Simulation summary

Formula, Symmetry, Functional, Result
TaO2I, Cmcm, r2SCAN+rVV10, unit-cell volume 304.6 Å³; number of atoms in the cell 16
BaPbSe2, "R-3m, no. 166", HSE06, "unit-cell volume (hexagonal axes, 12 atoms) 394.0 Å³"
ScGa, "Cmcm, no. 63", r²SCAN, unit-cell volume 159.3 Å³; number of atoms in the cell 8; volume per atom 19.91 Å³
layered LCO, -, GGA-PBE, "unit-cell volume (hexagonal axes, Z = 3) 99.70 Å³"